Calculated properties

Calculations on diffusion of interstitial P in wurtzite ZnO (q = +3) with DFT-r2SCAN (remark: In r2SCAN a form with the displaced host atom further from the guest, or the host further rearranged, lies up to 0.3 eV below the lowest compact form; At the lowest form or the saddle a carrier is only weakly bound, and spreads over much of the supercell) yield a migration barrier (within the (0 0 1) plane) of 1.37 eV and a upper bound on the migration barrier (in all three dimensions) of 1.66 eV. Calculations on diffusion of interstitial Li in ordered crystalline InGaZnO4 (q = +1) with DFT-HSE06 yield a migration barrier (along [0 1 0]) of 0.31 eV. With RPA+ on HSE06's orbitals, we obtain for H migration by the interstitial mechanism in HfO2 (monoclinic, charge -1) (remark: The r2SCAN search in the smaller supercell gave a path whose top lies 0.5 eV above this path's highest saddle in that same cell; this method missed its lab check) a migration barrier (within the (1 0 0) plane) of 1.67 eV. Calculations on diffusion of interstitial W in zinc-blende GaAs (q = +2, unpaired electrons: 2) with DFT-HSE06 (remark: The search reached its limit of time before it had tried every likely hop, so a lower path is likelier than usual; If the spin changes on the way, to 4 unpaired electrons, the barrier in r2SCAN could be as low as 1.17 eV; If the spin changes on the way, to 4 unpaired electrons, the barrier in HSE06 could be as low as 1.24 eV) yield a migration barrier (in all three dimensions) of 1.49 eV. With r²SCAN+rVV10 on a learned potential's paths, we obtain for migration of the Te vacancy in Ti3Te4 in No. 12 (path: the easiest) a migration barrier of 1.09 eV. Calculations on diffusion of interstitial N in corundum Al2O3 (q = -3) with DFT-r2SCAN yield a migration barrier (in all three dimensions) of 2.48 eV. With DFT-HSE06, we obtain for the Sc–vacancy pair moving on the La sublattice in hexagonal La2O3 (q = -3) a migration barrier (within the (0 0 1) plane) of 1.65 eV and a top of the highest hop in which the guest moves of 1.58 eV. With DFT-r2SCAN, we obtain for the F–vacancy pair moving on the O sublattice in zircon-type HfSiO4 (q = +3) (remark: The guest and the vacancy have formal charges of one sign, so they may repel, and be kept together only by the definition; The r2SCAN search in 324 sites also met a path whose top is at only about 1.7 eV) a migration barrier (in all three dimensions) of 2.44 eV and a top of the highest hop in which the guest moves of 2.42 eV.